{"compound": "tetragonal Pd5PbBi", "space_group": "P4/mmm", "method": "PBEsol", "volume of the unit cell [Å³]": 126.5, "number of atoms in the cell": 7}
{"compound": "rhombohedral LiInPCl", "space_group": "R3m", "method": "CHGNet 0.3.0+D3(BJ) (machine-learned potential)", "volume of the unit cell (hexagonal axes, Z = 3) [Å³]": 248.1}
{"compound": "V3Ru", "space_group": "Immm", "method": "MS-PBEl", "volume of the unit cell (8 atoms) [Å³]": 105.9}
{"compound": "tetragonal Ca4CuZn", "space_group": "P4/mmm", "method": "r2SCAN", "volume of the unit cell [Å³]": 176.4, "number of formula units Z": 1}
{"compound": "BaCa2P2", "space_group": "P-3m1", "method": "rev-vdW-DF2", "volume of the unit cell [Å³]": 154.4, "number of formula units Z": 1, "volume per atom [Å³]": 30.89}
{"compound": "orthorhombic calcium trisulfide", "space_group": "Aea2", "method": "PBEsol+D3", "volume of the unit cell [Å³]": 335.5, "number of atoms in the cell": 16}
{"compound": "orthorhombic CmF4", "space_group": "Imma", "method": "r2SCAN", "volume of the unit cell (20 atoms) [Å³]": 300.2}
{"compound": "cubic Cs2PbSnBr6", "space_group": "Fm-3m", "method": "r2SCAN", "volume of the unit cell [Å³]": 1628, "number of atoms in the cell": 40}
{"compound": "tetragonal magnesium indium selenide", "space_group": "P-42m", "method": "PBEsol", "volume of the unit cell [Å³]": 194.8, "number of formula units Z": 1}
{"compound": "MgCdS2", "space_group": "C2/m", "method": "r2SCAN", "volume of the unit cell [Å³]": 363.2, "number of formula units Z": 4, "volume per atom [Å³]": 22.70}
{"compound": "trigonal BaMg2V2O8", "space_group": "P-3", "method": "r²SCAN+U", "volume of the unit cell [Å³]": 220.2, "number of atoms in the cell": 13}
{"compound": "trigonal Ba2SnTe3", "space_group": "P-3m1", "method": "PBEsol", "volume of the unit cell (Z = 1) [Å³]": 230.4}
{"compound": "monoclinic Tl2MnSb2Se6", "space_group": "C2/m", "method": "r²SCAN+rVV10", "volume of the unit cell [Å³]": 601.3, "number of atoms in the cell": 22}
{"compound": "C15 ZrV2", "method": "PBE", "volume of the unit cell [Å³]": 397.2, "number of formula units Z": 8}
{"compound": "monoclinic GeSi3", "space_group": "P2/m", "method": "PET-OMAD-S (machine-learned potential)", "volume of the unit cell [Å³]": 164.8, "number of formula units Z": 2}
{"compound": "Pd", "space_group": "Fm-3m", "method": "CHGNet 0.3.0 (machine-learned potential)", "volume of the unit cell [Å³]": 61.78, "number of atoms in the cell": 4}